Computed values

PtLa<sub>2</sub> (R-3m) was studied in r2SCAN meta-GGA, where its M<sub>tot</sub> per f.u. equals 0.00 μ_B.